DFT results

Calculations on BaAlSn3 in P3 with r²SCAN yield a cell volume (75 atoms) of 2417 Å³.

With HSEsol, we obtain for BaAu₃ in #166 a volume of the unit cell (hexagonal axes, Z = 3) of 308.6 Å³.

With PBEsol+D3, we obtain for CdAlB₄ in #71 a conventional cell volume of 114.6 Å³ and a number of formula units Z of 2.

Calculations on Al₄PAs₃ in #156 with GFN1-xTB (tight binding) yield a cell volume of 172.4 Å³ and a number of formula units Z of 1.